Calculated properties

UPu4S10 (I4/m) by r²SCAN => computed energy gap including spin-orbit interaction 0.00 eV
BaLa2CoS5 (I4/mcm) by r²SCAN => vibrational free energy at 50 K 31 meV atom⁻¹, vibrational free energy at 100 K 26 meV atom⁻¹, vibrational free energy at 200 K 6 meV atom⁻¹, vibrational free energy at 298 K -25 meV atom⁻¹, vibrational free energy at 600 K -163 meV atom⁻¹, vibrational free energy at 1000 K -405 meV atom⁻¹
a-C8H5N29Si58 (mass density 2.353 g cm⁻³) by r2SCAN+rVV10 (remark: a learned potential made the glass; this method failed its lab check; its conductivities tend to be low) => Allen–Feldman κ at 600 K 0.919 W m⁻¹ K⁻¹
IrZn8Ga2 (C2/m) by r²SCAN => electric field gradient (EFG) Vzz at gallium nuclei -8.66 ×10²¹ V/m², electric field gradient asymmetry η at the gallium nucleus 0.64, Ga NQCC (absolute value) 35.8 MHz, highest Ga NQR frequency 19.1 MHz
CaLa2Ni2Pt7 (R-3m) by r²SCAN => electric field gradient (EFG) Vzz at nickel nuclei 1.92 ×10²¹ V/m², electric field gradient asymmetry η at the nickel nucleus 0.00, Ni NQCC (absolute value) 7.53 MHz, highest Ni NQR frequency 3.76 MHz
CaRuRhAs2 (I-4m2) by PET-OMAD-S (machine-learned potential) (remark: doubtful: it relaxed to a cell whose proportions differ from the given one's by over 8%) => softest optical mode frequency at q = 0 (negative if unstable) 129.5 cm^-1
Ba2GaBiAs (P21/m) by r2SCAN+rVV10 => centroid of the occupied Bi 6s PDOS (EF = 0) -11.03 eV, Bi 6p electron count per atom (filled states) 4.0, centroid of the occupied Bi 6p PDOS (EF = 0) -2.32 eV, As 4s electron count per atom (filled states) 1.7, centroid of the occupied As 4s PDOS (EF = 0) -10.28 eV, As 4p electron count per atom (filled states) 4.5
TlMnInBr6 (P-31c) by r2SCAN+U+rVV10 => centre of gravity of the occupied In 5s states with respect to the top of the valence band -6.26 eV, In 5p electron count per atom (filled states) 1.5, Br 4p electron count per atom (filled states) 5.4, centre of gravity of the occupied Br 4p states with respect to the top of the valence band -2.06 eV